crystal & symmetry & system & theory & remark & result \\
\hline
Ti3Rh6Fe2Ni & C2/m & - & PBEsol & - & average distance from the Ni site to its 12 nearest neighbors 2.646 Å \\
NaZr$_{2}$AsTe$_{2}$ & R$\bar{3}$m & - & HISS & - & calculated band-gap energy 0.00 eV \\
Ag$_{3}$Rh$_{2}$NpS$_{6}$ & C2/m & - & r2SCAN & - & hull distance 51 meV atom⁻¹; cohesion energy 4.20 eV per atom; ρ$_{calc}$ 7.25 g/cm3; formation enthalpy with spin-orbit coupling -0.715 eV per atom \\
AgCuZnF$_{6}$ & C2/c & - & r2SCAN+U & - & hull distance 29 meV atom⁻¹; ρ$_{calc}$ 5.09 g/cm3 \\
Zr$_{4}$CuZn & I422 & - & r2SCAN & - & electron count per formula unit in the interstitial region 0.13 \\
chalcopyrite BeSnAs$_{2}$ & - & - & PBEsol+D3 & - & calculated band-gap energy 0.69 eV \\
NbCoAl2 & P4/mmm & - & r2SCAN & - & plasma frequency 4.27 eV; rms Fermi velocity ⟨v_F²⟩^(1/2) 5.01 ×10⁵ m/s; electrical resistivity times electron MFP 14.6 ×10⁻¹⁶ Ω m²; smallest principal plasma frequency 2.58 eV; max. plasma freq. 4.90 eV; resistivity scaling figure of merit ρλ for the best axis 11.2 ×10⁻¹⁶ Ω m² \\
Gd$_{5}$Y$_{3}$O$_{12}$ & I2$_{1}$2$_{1}$2$_{1}$ & - & r2SCAN and HSE06 & - & piezoelectric stress coefficient e$_{33}$ maximized over crystal orientation 0.00 C/m2; maximum longitudinal piezoelectric strain coefficient 0.0 pC/N; max. shear d coefficient 0.1 pC/N; magnitude of d$_{h}$ 0.0 pC/N; max. longitudinal piezo voltage constant g 0.1 mV m/N; max. coupling kt² 0.0 % \\
W$_{2}$N$_{3}$Cl$_{3}$ & Pm & - & MACE-MPA-0 (machine-learned potential) & doubtful: it includes the strain energy of another functional's geometry & E$_{f}$ -0.37 eV per atom \\
KCN & R3m & - & LDA & - & volume per atom 17.2 Å3/atom \\
UV$_{2}$O$_{6}$ & P$\bar{3}$1m & iron-on-vanadium substitution ($\mathrm{Fe_{V}}$), 1-in-6 replacement & PBEsol & - & unit cell dimension a 4.947 Å; unit-cell edge length c 4.763 Å; mean dopant-site bond length (CN = 6) 2.018 Å; relative variation of the volume per atom -0.112 % \\
beta-Y$_{2}$NCl$_{3}$ & - & at T = 300 K & r2SCAN & - & upper cut-off frequency enclosing 50% of the integrated spectral thermal conductivity κ(ω) 53 cm^-1; upper cut-off frequency enclosing 90% of the integrated spectral thermal conductivity κ(ω) 155 cm^-1 \\
PuSe$_{2}$ & P4/nmm & - & r2SCAN & - & μ_Pu 4.87 Bohr magnetons \\
Nb3SeICl6 & P3m1 & - & r2SCAN + spin-orbit coupling & - & spin splitting of the valence band 8 meV; spin-splitting parameter α of the valence band 0.09 eV Å; energy separation of the spin-split conduction bands 0.00 meV \\
Mg$_{6}$Pb$_{2}$Ge & Immm & - & r2SCAN shifted to the HSE06 gap & - & static refractive index n(0) 4.08; optical permittivity ε$_{opt}$ 16.7; 589 nm refractive index 5.16; long-wavelength birefringence 0.021; double refraction for 589 nm light 0.147; energy at which direct absorption first reaches 1 per micrometre 1.17 eV \\
C$_{5}$H$_{11}$KO$_{8}$S & P2$_{1}$ & - & r2SCAN+rVV10 & - & Pugh's ductility index (B/G) 2.21; longitudinal acoustic velocity 4.56 km s⁻¹; transverse elastic wave velocity v$_{t}$ 2.42 km s⁻¹; mean sound velocity v$_{m}$ 2.71 km s⁻¹; T$_{Debye}$ 395 K; theoretical minimum κ$_{L}$ 1.3 W/m-K \\
HP2-SiS$_{2}$ & - & titanium-on-silicon substitution ($\mathrm{Ti_{Si}}$), 4e site (0.37, 0.13, 0.0) & r2SCAN with HSE06 band edges & - & number of unpaired spins in charge state 0 0.00; number of unpaired spins in charge state -1 1 \\
SrPd$_{6}$Si$_{6}$ & Ibam & - & r2SCAN & - & CIE 1976 lightness 77; colour parameter a* 0.00; CIELAB b* 2; C*$_{ab}$ 2 \\
SmMn2Ge2 & I4/mmm & - & r2SCAN & - & abs(C$_{Q}$) for Ge 47.4 MHz; position of the highest-frequency peak in the germanium NQR spectrum 7.90 MHz \\
Hf$_{2}$Ni$_{2}$Sn & P4/mbm & - & r2SCAN & - & calculated band-gap energy 0.00 eV \\
strontianite (SrCO$_{3}$) & - & vacancy on the oxygen sublattice ($\mathrm{V_{O}}$), 8d site (0.09, 0.03, 0.82) & r2SCAN with HSE06 band edges & - & number of unpaired spins in charge state +2 0.00; number of unpaired spins in charge state +1 1; number of unpaired spins in charge state 0 0.00; number of unpaired spins in charge state -1 1; number of unpaired spins in charge state -2 0.00 \\
Rb$_{2}$Pt(H$_{2}$O$_{2}$)(CN)$_{4}$ & C2/c & - & r2SCAN & - & volume per atom 16.7 Å3/atom \\
Sc3In2Ga & P4/mmm & - & PET-MAD-S 1.6 (machine-learned potential) & - & volume per atom 21.0 Å3/atom \\
TaOI2 & C2/m & S on O's site & r2SCAN+rVV10 with HSE06 band edges & - & (0/-) defect level above the top of the valence band 1.59 eV; (0/-) defect level below the bottom of the conduction band 0.09 eV \\